Ba2AgCo3F12 (space group C2/m, No. 12); r²SCAN+U; elastic stiffness C11 72.4 GPa; elastic stiffness C12 50.2 GPa; elastic stiffness C13 26.7 GPa; elastic stiffness C22 118 GPa; elastic stiffness C23 31.1 GPa; elastic stiffness C33 91.0 GPa
Bi3Te2Se2 (space group C2/m, No. 12); r²SCAN+rVV10; elastic stiffness C46 -0.4 GPa
Cu5Al (space group P-62m, No. 189); DFT (r2SCAN); elastic stiffness C11 238 GPa; elastic stiffness C12 141 GPa; elastic stiffness C13 88.9 GPa; elastic stiffness C33 284 GPa; elastic stiffness C44 48.4 GPa
MoCr2PtN (space group P4/mmm); DFT (r2SCAN); elastic stiffness C11 389 GPa; elastic stiffness C12 116 GPa; elastic stiffness C13 123 GPa; elastic stiffness C33 473 GPa; elastic stiffness C44 89.1 GPa; elastic stiffness C66 115 GPa
OsSbTe (space group P21/c, No. 14); DFT (r2SCAN); elastic stiffness C11 243 GPa; elastic stiffness C12 71.0 GPa; elastic stiffness C13 67.1 GPa; elastic stiffness C22 302 GPa; elastic stiffness C23 59.5 GPa; elastic stiffness C33 254 GPa
C16H26Cl4N2O8Pt (space group P-1, No. 2); r²SCAN+rVV10; elastic stiffness C24 3.5 GPa; elastic stiffness C25 -1.3 GPa; elastic stiffness C26 3.4 GPa; elastic stiffness C34 4.6 GPa; elastic stiffness C35 -6.2 GPa; elastic stiffness C36 -1.3 GPa
Bi6RuO12 (space group P-1, No. 2); DFT (r2SCAN); elastic stiffness C45 19.9 GPa; elastic stiffness C46 13.1 GPa; elastic stiffness C56 9.2 GPa
BiCuNiO4 (space group Imma, No. 74); r²SCAN+U; elastic stiffness C44 75.8 GPa; elastic stiffness C55 49.8 GPa; elastic stiffness C66 41.2 GPa